* PbAg5 (R32): SevenNet-0 (machine-learned potential) unit cell volume (hexagonal axes) 356.8 Å³, number of atoms in the cell 18, volume per atom 19.82 Å³
* PbSn3La4O4 (I4mm): r2SCAN unit cell volume (24 atoms) 568.3 Å³
* Ca3BaTe4 (Cmmm): MS-PBEl unit cell volume (16 atoms) 582.9 Å³, volume per atom 36.43 Å³
* PdAu2SrGe (Imm2): PET-MAD-S 1.6 (machine-learned potential) (remark: doubtful: it relaxed to a cell whose proportions differ from the given one's by over 8%) volume of the conventional unit cell 213.9 Å³, number of formula units Z 2
* BeCo2Ti (Fm-3m): PBEsol volume of the unit cell (Z = 4) 168.2 Å³
* Be2SSe (I-42d): PBEsol+D3(BJ) cell volume V 240.8 Å³, number of formula units Z 4
* rock-salt VN (Fm-3m): GFN1-xTB (tight binding) unit cell volume (Z = 4) 66.16 Å³
* CuNi2Co (Pmm2): SevenNet-0 (machine-learned potential) unit-cell volume (Z = 1) 44.52 Å³
* HgCdSTe (P3m1): Stillinger-Weber (force field) conventional cell volume (4 atoms) 116.5 Å³
* ScLaSi2O7 (C2): PBEsol volume of the unit cell 279.3 Å³, number of formula units Z 2
* CaAl4 (I4/mmm): r2SCAN unit cell volume 210.4 Å³, number of formula units Z 2
* rock-salt MnS: CHGNet 0.3.0 (machine-learned potential) (remark: not the ground state) unit-cell volume (8 atoms) 136.4 Å³
* AuCa2As (Fm-3m): r²SCAN+D3(BJ) cell volume V (16 atoms) 369.7 Å³
* ZrHf3CN3 (Pmm2): r²SCAN-L unit-cell volume (8 atoms) 95.46 Å³
* AgF2 (P21/c): PBE+D3(BJ) unit cell volume 92.05 Å³, number of atoms in the cell 6
* GaGeS3 (P-31m): r²SCAN+D3(BJ) volume of the unit cell (10 atoms) 204.8 Å³, volume per atom 20.48 Å³
* SnPb2Ge (P-4m2): PET-OMAD-S (machine-learned potential) conventional cell volume (4 atoms) 139.2 Å³, volume per atom 34.80 Å³
* ZnCuKTe2 (I-4m2): HSE06 unit cell volume (Z = 2) 279.0 Å³, volume per atom 27.90 Å³
* AlCd2AgSe4 (I-42m): HSE06 unit cell volume 430.1 Å³, number of atoms in the cell 16
* Li2Ba4Cd3P6 (Cmcm): r²SCAN+rVV10 unit cell volume 1490 Å³, number of atoms in the cell 60
* Cu3NbO4 (I-42m): r2SCAN unit cell volume (16 atoms) 197.6 Å³
* YAg3Cl6 (R-3): r2SCAN volume of the conventional unit cell (hexagonal axes) 757.8 Å³, number of atoms in the cell 30
* post-perovskite NaZnF3 (Cmcm): r2SCAN cell volume (20 atoms) 225.4 Å³
* Al4InP3As2 (R3m): PBE unit-cell volume (hexagonal axes) 689.0 Å³, number of formula units Z 3